- Cu1 In3 P2 Te2 [P-4m2], N incorporated on the Te sublattice: r²SCAN+rVV10 with HSE06 band edges (remark: further charges may be stable) transition level above valence band (0/-1) 0.33 eV, transition level below conduction band (0/-1) 0.48 eV
- Ba3 Ca2 N6 Si2 [C2/c], C incorporated on the N sublattice, site 8f at 0.21 0.09 0.45: r²SCAN with HSE06 band edges transition level above valence band (+1/0) 0.28 eV, transition level below conduction band (+1/0) 2.35 eV, transition level above valence band (0/-1) 1.30 eV, transition level below conduction band (0/-1) 1.33 eV
- P1 Rh1 Sb1 [P2_1/c], C incorporated on the P sublattice: r²SCAN with HSE06 band edges transition level above valence band (0/-1) 0.01 eV, transition level below conduction band (0/-1) 0.73 eV
- C1 Ho2 N6 Si4 [P2_1/c], C-site vacancy: r²SCAN with HSE06 band edges (remark: further charges may be stable; 4f levels left out) transition level above valence band (-3/-4) 4.37 eV, transition level below conduction band (-3/-4) 0.05 eV